Computed values

Calculations on rhombohedral Ag3NSeO3 (No. 161) with r²SCAN with spin–orbit coupling (remark: The undoped crystal's own electrons and holes change the coefficient by 10 μV/K or more up to 10¹⁹ per cm³ at 900 K, and the second set's often at heavier doping and lower temperature too. Those values, of which some even have their sign reversed, hang on the gap, and on giving electrons and holes the same relaxation time. r2SCAN usually makes a gap too narrow. HSE06 gives these bands a gap of 1.84 eV) yield an intrinsic S at T = 600 K (DOS scattering model) of -757 μV K⁻¹ and an intrinsic S at T = 900 K (DOS scattering model) of -503 μV K⁻¹.
Calculations on SiTe (Cmc21) with r²SCAN with spin–orbit coupling (remark: The undoped crystal's own electrons and holes change the coefficient by 10 μV/K or more up to 10¹⁸ per cm³ at 600 K and up to 10¹⁹ at 900 K, and the second set's often at heavier doping and lower temperature too. Those values, of which some even have their sign reversed, hang on the gap, and on giving electrons and holes the same relaxation time. r2SCAN usually makes a gap too narrow. HSE06 gives these bands a gap of 0.91 eV) yield an intrinsic S at T = 300 K (DOS scattering model) of -838 μV K⁻¹, an intrinsic S at T = 600 K (DOS scattering model) of -501 μV K⁻¹ and an intrinsic S at T = 900 K (DOS scattering model) of -351 μV K⁻¹.
Calculations on tetragonal CuGaSnSe4 (No. 82) with r²SCAN with spin–orbit coupling (remark: The undoped crystal's own electrons and holes change the coefficient by 10 μV/K or more up to 10¹⁹ per cm³ at 900 K, and the second set's often at heavier doping and lower temperature too. Those values hang on the gap, and on giving electrons and holes the same relaxation time. r2SCAN usually makes a gap too narrow. HSE06 gives these bands a gap of 1.31 eV) yield an intrinsic S at T = 600 K (DOS scattering model) of -585 μV K⁻¹ and an intrinsic S at T = 900 K (DOS scattering model) of -377 μV K⁻¹.
Calculations on monoclinic Ba2SnSbAs (No. 11) with HSE06 with spin–orbit coupling yield an intrinsic S at T = 300 K (DOS scattering model) of -466 μV K⁻¹, an intrinsic S at T = 600 K (DOS scattering model) of -276 μV K⁻¹ and an intrinsic S at T = 900 K (DOS scattering model) of -206 μV K⁻¹.
With HSE06 with spin–orbit coupling, we obtain for orthorhombic ScTaCo2Sb2 (No. 31) an intrinsic S at T = 600 K (DOS scattering model) of 424 μV K⁻¹ and an intrinsic S at T = 900 K (DOS scattering model) of 201 μV K⁻¹.
With r²SCAN with spin–orbit coupling, we obtain for orthorhombic zirconium triselenide (No. 63) (remark: The undoped crystal's own electrons and holes change the coefficient by 10 μV/K or more up to 10¹⁹ per cm³ at 600 K and up to 10²⁰ at 900 K, and the second set's often at heavier doping and lower temperature too. Those values, of which some even have their sign reversed, hang on the gap, and on giving electrons and holes the same relaxation time. r2SCAN usually makes a gap too narrow) an intrinsic S at T = 300 K (DOS scattering model) of -378 μV K⁻¹, an intrinsic S at T = 600 K (DOS scattering model) of -264 μV K⁻¹ and an intrinsic S at T = 900 K (DOS scattering model) of -231 μV K⁻¹.
Calculations on BiPdSbO6 (P312) with HSE06 with spin–orbit coupling yield an intrinsic S at T = 900 K (DOS scattering model) of -642 μV K⁻¹.
With HSE06 with spin–orbit coupling, we obtain for orthorhombic PtGeSe (No. 29) an intrinsic S at T = 600 K (DOS scattering model) of -587 μV K⁻¹ and an intrinsic S at T = 900 K (DOS scattering model) of -415 μV K⁻¹.